DFT results

| compound | method | interface energy [J/m²] |
|---|---|---|
| Ti₅Ge₃ on AlN(0001) | DFT-r2SCAN | 2.45 |
| Zr₅Si₃ on Si(111), with S segregation | DFT-r2SCAN | -0.08 |
| WRh₃ on ZnO(0001̄) | DFT-r2SCAN | 2.12 |
| Au₃Zn on c-BN(001) | DFT-r2SCAN | 4.52 |
| Ru2Si on GaP(110) | DFT-r2SCAN | 0.780 |
| Hf on GaN(000-1) | DFT-r2SCAN | -4.46 |
| Er on 4H-SiC(0001) | DFT-r2SCAN | 0.47 |
| Li on AlGaAs2(001) | DFT-r2SCAN | -2.17 |
| W₅Si₃ on diamond(110) | DFT-r2SCAN | 3.64 |
| Sn on InGaP2(001) | DFT-r2SCAN | 0.39 |
| NbGa₃ on ZnO(101̄0) | DFT-r2SCAN | 1.07 |
| V₃Sb on Si(110) | DFT-r2SCAN | 0.43 |
| Mo2C on InGaAs2(110) | DFT-r2SCAN | 1.51 |
| PdPb2 on Ge(111) | DFT-r2SCAN | 0.50 |
| RhGa on AlN(0001̄) | DFT-r2SCAN | 2.26 |
| YIr on In₂AsP(001) | DFT-r2SCAN | -0.38 |
| Gd₅Si₃ on Si(001), with Te segregation | DFT-r2SCAN | -0.18 |
| Zn on ZnSe(110) | DFT-r2SCAN | 0.816 |
| Pt₂Si on InGaAs₂(110) | DFT-r2SCAN | 0.714 |
| MgPd on 4H-SiC(000-1) | DFT-r2SCAN | 1.77 |
| Ti₃Cu₄ on Ge(111) | DFT-r2SCAN | -0.28 |
| ReSi on Si(001), with B segregation | DFT-r2SCAN | 1.54 |
| TaPd₂ on 6H-SiC(0001̄) | DFT-r2SCAN | 1.38 |
| CoSi on Si(110), with As segregation | DFT-r2SCAN | 1.54 |